{"compound": "a-La2Si2O7", "system": "native O interstitial (O_{i}), mean over sites, Fermi level at the valence band's top, against O2 molecules", "method": "HSE06", "remark": "this method failed its lab check; a learned potential made the glass", "formation energy of the 0 charge state [eV]": 0.36, "formation energy of the -1 charge state [eV]": 2.97, "formation energy of the -2 charge state [eV]": 4.65}
{"compound": "amorphous Al3O3N", "system": "Al vacancy, mean over sites, Fermi level at the valence band's top, against fcc Al", "method": "r2SCAN", "remark": "the same calculation in HSE06 failed its lab check in oxides; a learned potential made the glass", "formation energy of the -1 charge state [eV]": 8.62, "formation energy of the -2 charge state [eV]": 9.90, "formation energy of the -3 charge state [eV]": 11.71}
{"compound": "a-Al2O3", "system": "P-for-O substitution (P_{O}), mean over sites, Fermi level at the valence band's top, against black P and O2 molecules", "method": "r2SCAN", "remark": "the same calculation in HSE06 failed its lab check; a learned potential made the glass", "formation energy of the +1 charge state [eV]": 5.21, "formation energy of the 0 charge state [eV]": 7.11, "formation energy of the -1 charge state [eV]": 9.47}
{"compound": "a-HfSiO4", "system": "Ni interstitial (Ni_{i}), mean over sites, Fermi level at the valence band's top, against fcc Ni", "method": "r2SCAN", "remark": "the same calculation in HSE06 failed its lab check; a learned potential made the glass", "formation energy of the +3 charge state [eV]": -2.79, "formation energy of the +2 charge state [eV]": -3.25, "formation energy of the +1 charge state [eV]": -1.09, "formation energy of the 0 charge state [eV]": 2.24}